Computed values

Task: estimate the HSEsol result for PbFCl-type SrBrF.
Answer: magnetic moment 0.00 μB per formula unit

Q: What does r²SCAN give for Th6GaGe2 in I4/mcm?
A: The net magnetisation is 0.00 μB per formula unit.